With PET-OMAD-S (machine-learned potential), we obtain for AgAl3As2Te2 (P-4m2) a lowest optical phonon at the zone centre (negative if imaginary) of 35.86 cm⁻¹.
With r2SCAN, we obtain for TaNiRhPt (I-4m2) a mean Bader basin volume (Ta) of 12.1 Å³, a mean Bader basin volume (Ni) of 11.3 Å³, a mean Bader basin volume (Rh) of 15.4 Å³ and a mean Bader basin volume (Pt) of 17.8 Å³.
Calculations on Zr3Fe2In3 (P-62m) with r2SCAN yield an electrons per atom (filled shells, Zr 4d) of 3.2, a band centre from the Fermi level (filled shells, Zr 4d) of -1.96 eV, an electrons per atom (filled shells, Fe 3d) of 6.7, a band centre from the Fermi level (filled shells, Fe 3d) of -2.26 eV, an electrons per atom (filled shells, In 5s) of 1.1 and a band centre from the Fermi level (filled shells, In 5s) of -6.19 eV.
With r2SCAN, we obtain for Mn3Ga (Pm-3m) a gain of a non-collinear order over the lowest collinear one of 80.3 meV per magnetic atom, a gain of a non-collinear order with the crystal held of 79.0 meV per magnetic atom, a gain of the lowest order found, collinear or not, over the try's own of 90.5 meV per magnetic atom, an angle between the nearest spins that lie on no one line of 98 °, a net moment per magnetic atom with spins free to turn of 1.74 μB and a magnetisation with spins free to turn of 1.07 T.
Calculations on Tl3PaF7 (Cm) with r2SCAN yield an energy above hull of 46 meV/atom, a cohesive energy of 4.65 eV/atom, a density of 7.19 g/cm³ and a formation energy with spin-orbit coupling of -2.889 eV/atom.
With PET-MAD-S 1.6 (machine-learned potential), we obtain for Sr2CdO3 (P-3m1) a mean lattice thermal conductivity at 300 K of 4.327 W/(m K), a lattice thermal conductivity across the c axis at 300 K of 4.657 W/(m K), a lattice thermal conductivity along the c axis at 300 K of 3.667 W/(m K) and a mean lattice thermal conductivity at 300 K with a single isotope of each element of 4.351 W/(m K).
With BLYP, we obtain for Zr4FeNi (I422) a density of states within about 0.4 eV of the Fermi level of 1.147 states/eV per atom.
With r2SCAN, we obtain for SrCuTeO6 (P312) an energy above hull of 69 meV/atom, a cohesive energy of 4.19 eV/atom, a density of 5.10 g/cm³ and a formation energy with spin-orbit coupling of -1.407 eV/atom.
With rVV10, we obtain for Zr2PbAsTe2 (P-4m2) a lowest optical phonon at the zone centre (negative if imaginary) of 59.89 cm⁻¹.
With r2SCAN, we obtain for Cr2Mn3C2 (C2/c) a mean Bader basin volume (Cr) of 10.5 Å³, a mean Bader basin volume (Mn) of 10.2 Å³ and a mean Bader basin volume (C) of 10.0 Å³.
With r2SCAN, we obtain for BaZnSi (P6_3/mmc) a highest mode slope of 9.4 cm-1/GPa, a highest mode Gruneisen parameter of 1.74, a least Gruneisen parameter of modes from 50 cm-1 of 0.7 and a bulk modulus of 48 GPa.
With r2SCAN+U+rVV10, we obtain for MgCo5MnO12 (P1) an exfoliation energy of 25.2 meV/Å², an exfoliation energy of 27 meV/atom, a layer step in vacuum level of 0.22 eV, a layer net moment of 2 μB per formula unit and a layer thickness between outermost nuclei of 6.74 Å.
With HSE06, we obtain for LiLuTeS (P3m1) (temperature: 300) a lattice thermal conductivity along c at 300 K by the Boltzmann equation in HSE06 of 3.52 W/(m K).
With r2SCAN, we obtain for rock-salt CaO (Fm-3m) a rms displacement along one axis at 298 K (Ca) of 0.070 Å and a rms displacement along one axis at 298 K (O) of 0.076 Å.
With SevenNet-0 (machine-learned potential), we obtain for Fe8Co(110) surface (I4/mmm) (11.9-Å-thick slab) a surface energy of 1.61 J/m2.
With r2SCAN+U, we obtain for Fe21O23 (P1) a shear modulus of 65.3 GPa, a Young's modulus of 173 GPa, a Poisson ratio of 0.32, a density of 5.56 g/cm³, a hydrostatic bulk modulus of 161 GPa and a universal anisotropy index of 0.06.
Calculations on CoIr4Ga3 (I4/mmm) with r2SCAN yield an absorption of a small sphere in water (400 to 700 nm) of 11 μm²/μm³ and an absorption of a small sphere in water (700 to 1350 nm) of 5.4 μm²/μm³.
With r2SCAN, we obtain for Zr3Cu2Si4 (C2/m) an elastic constant (C44) of 90.8 GPa, an elastic constant (C55) of 65.4 GPa, an elastic constant (C66) of 114 GPa, an elastic constant (C15) of -9.0 GPa, an elastic constant (C25) of -0.8 GPa and an elastic constant (C35) of -0.5 GPa.
Calculations on CaPd2Ag3 (P6/mmm) with r2SCAN yield an absorption of a small sphere in water (400 to 700 nm) of 27 μm²/μm³ and an absorption of a small sphere in water (700 to 1350 nm) of 6.8 μm²/μm³.
Calculations on La4Bi3N2 (C2/m) with r2SCAN+rVV10 yield a volume of 30.3 Å³/atom.
Calculations on Hg2Cd2ZnTe5 (I-4m2) with r2SCAN + spin-orbit coupling (remark: The undoped crystal's own electrons and holes change the coefficient by 10 μV/K or more up to 10¹⁹ per cm³ at 600 K and up to 10¹⁹ at 900 K, and the second set's often at heavier doping and lower temperature too. Those values, of which some even have their sign reversed, hang on the gap, and on giving electrons and holes the same relaxation time. r2SCAN usually makes a gap too narrow. HSE06 gives these bands a gap of 0.60 eV) yield a undoped conductivity over relaxation time (300 K) of 0.0058 ×10¹⁸ per Ω m s, a undoped conductivity over relaxation time (600 K) of 0.19 ×10¹⁸ per Ω m s and a undoped conductivity over relaxation time (900 K) of 0.69 ×10¹⁸ per Ω m s.
Calculations on amorphous iron-zirconium-silicon (74 at.% Fe, 12 at.% Zr and 14 at.% Si) with r2SCAN (remark: a learned potential made the glass; this method failed its lab check) yield a vibrational thermal conductivity at 300 K of 0.75 W/(m K).
With r2SCAN+rVV10, we obtain for tetragonal BaTiO3 (100) grown on cubic ZnS (110) a shortest distance across of 2.04 Å.
Calculations on CaMn(SO4)2 (C2/m) with HSE06 yield an electronic permittivity of 2.54, a refractive index of 1.59, a birefringence of 0.012, a reflectance below the gap of 0.053 and an electronic polarisability of 12.6 Å³ per formula unit.
Calculations on YbRu2Si2 (I4/mmm) with MACE-MPA-0 (machine-learned potential) (remark: without LO-TO splitting) yield a highest zone-center phonon of 376 cm-1.
Calculations on BaVSe3 (P2_1/m) with HSE06 yield a calculated band gap of 1.11 eV.
With r2SCAN, we obtain for HfGa2Al8 (Immm) an interband ε2 (3 eV) of 23 and an interband ε2 (5 eV) of 5.4.
With r2SCAN, we obtain for LaAu8Zn4 (I4/mmm) a unscreened plasma energy of free electrons of 5.51 eV, a least unscreened plasma energy over polarisations of 5.34 eV, a plasmonic quality −ε1/ε2 at 633 nm of 1.3, a sunlight absorbed by an opaque piece of 27 %, a daylight through a 10 nm film of 31 % and a width of hyperbolic range of 0.00 eV.
With r2SCAN, we obtain for Mn5Si3-type Y5Si3 a permittivity at 633 nm (ε1) of 3.9 and a permittivity at 633 nm (ε2) of 17.
With r2SCAN, we obtain for Ag5S2F (Cm) a wavelength (dip in reflectance) of 440 nm and a reflectance (dip in reflectance) of 26 %.
With r2SCAN, we obtain for YIrSbO (P4/nmm) a colour CIELAB (L*) of 71, a colour CIELAB (a*) of -4, a colour CIELAB (b*) of 2 and a colour CIELAB (C*) of 4.
With HSE06, we obtain for K3Tl(SeO3)2 (P-3) a calculated least direct gap of 4.58 eV, a calculated band gap with spin-orbit coupling of 3.87 eV and a calculated least direct gap with spin-orbit coupling of 4.08 eV.